With PBEsol+DMFT, we obtain for Ti2MoSeTe5 (space group Cm) a long-time d-shell moment in the paramagnet (maximum over sites) of 0.493 μB, a max. d-shell μ_inst of 1.867 μB and a m*/m_band of 1.230.
Calculations on TiNb2CN2 (space group No. 156) with r²SCAN+rVV10 yield a theoretical band-gap energy of 0.00 eV.
Calculations on n-type carriers in PdGeSeS2 (space group No. 12) with r²SCAN with spin–orbit coupling yield a (S²σ/τ)_max at T = 300 K subject to abs(S) ≥ 100 μV/K of 8.1 ×10¹⁰ W/(m K² s) and a (S²σ/τ)_max at T = 600 K subject to abs(S) ≥ 100 μV/K of 30 ×10¹⁰ W/(m K² s).
Calculations on Zr6TiBi2 (space group P-62m) with DFT-r2SCAN yield a Bi 6p orbital occupancy per atom of 3.7 and an EF-referenced center of mass of the occupied Bi 6p partial DOS of -3.58 eV.
With r²SCAN+U, we obtain for RaLa3Ni2O8 (space group No. 38) a ΔE_hull of 36 meV/atom, a density ρ of 7.57 g/cm³ and a ΔHf (incl. SOC) of -2.773 eV/atom.
Calculations on amorphous Si24S76 with r²SCAN+rVV10 (remark: a learned potential made the glass) yield a mean Born charge of S of -0.73 e and a mean Born charge of Si of 2.33 e.
With PET-OMat-S (machine-learned potential), we obtain for KLiIn2Se4 (space group No. 82) (remark: doubtful: it relaxed to a cell whose proportions differ from the given one's by over 8%; without LO-TO splitting) a maximum zone-center phonon frequency (no LO-TO splitting) of 218 cm-1.
Calculations on Cs4La3SmSe8 (space group No. 166) with r²SCAN+rVV10 shifted to the HSE06 gap yield a static index of refraction (electronic only) of 2.25, a high-frequency dielectric constant of 5.07, a RI at 589 nm of 2.40, a long-wavelength birefringence of 0.088, an optical anisotropy Δn (589 nm) of 0.121 and a constringence of 10.
With r²SCAN+rVV10, we obtain for La3AgSnSe7 (space group No. 173) a dν/dP of the highest-wavenumber mode of 3.4 cm-1/GPa, a mode Grüneisen parameter γ of the highest optical phonon of 0.71, a lowest mode gamma of vibrations at 50 cm-1 or higher of 0.5 and a bulk modulus (K) of 56 GPa.
Calculations on Cu2MgSiSe2S2 (space group No. 5) (at 300 K) with DFT-r2SCAN yield a 50% thermal conductivity accumulation frequency of 31 cm-1 and a 90% thermal conductivity accumulation frequency of 63 cm-1.
With DFT-r2SCAN, we obtain for Y5GeSe4 (space group No. 71) a Bader partial charge averaged over Y sites of 1.72 e, a Bader partial charge averaged over Ge sites of -2.16 e and a Bader partial charge averaged over Se sites of -1.61 e.
Calculations on V_{Ag} in AgIn3P2Te2 (space group No. 115) with r²SCAN+rVV10 with HSE06 band edges yield a charge-state transition level (−/0) referenced to the VBM of 0.05 eV and a charge-state transition level (−/0) under the CBM of 0.68 eV.
Calculations on C17H13CuN3O6 (space group C2) with r²SCAN+rVV10 yield a net magnetization of 0.03 Bohr magnetons per atom.
Calculations on Zr4BiSbAs2 (space group No. 187) with DFT-r2SCAN yield a Sb 5s orbital occupancy per atom of 1.5, an EF-referenced center of mass of the occupied Sb 5s partial DOS of -9.75 eV, a Sb 5p orbital occupancy per atom of 3.7, an EF-referenced center of mass of the occupied Sb 5p partial DOS of -2.96 eV, an As 4s orbital occupancy per atom of 1.5 and an EF-referenced center of mass of the occupied As 4s partial DOS of -11.94 eV.
With HSE06 with spin-orbit coupling, we obtain for tetragonal LaOCl (space group P4/nmm) (on the r2SCAN structure) a theoretical band-gap energy of 5.64 eV.
With r²SCAN+U, we obtain for Cu3CoCl2F6 (space group C2/m) an electric field gradient Vzz at Co of -8.00 ×10²¹ V/m², an EFG asymmetry parameter η at the Co site of 0.97, a Co quadrupolar coupling magnitude of 81.2 MHz, a highest ν_NQR(Co) of 15.7 MHz, an electric field gradient Vzz at Cl of -13.4 ×10²¹ V/m² and an EFG asymmetry parameter η at the Cl site of 0.35.